Formula  Symmetry  Functional  Remark  Result
Co2 Ni1 Pt1 Si2  P-4m2  DFT (PBEsol)  -  cell volume V 76.36 Å³; number of formula units Z 1; volume per atom 12.73 Å³
In2 N1 Ti6  Fm-3m  DFT (r2SCAN)  -  unit cell volume 579.9 Å³; number of atoms in the cell 36
BST50  P4/mmm  DFT-LDA  doubtful: the cells may differ in a second way, such as a distortion that only some of them made, so their differences needn't come from the stated change  unit cell volume (10 atoms) 119.2 Å³
Cu5 Rh1  R32  PET-OMAD-S (machine-learned potential)  -  cell volume (hexagonal axes) 212.2 Å³; number of atoms in the cell 18; volume per atom 11.79 Å³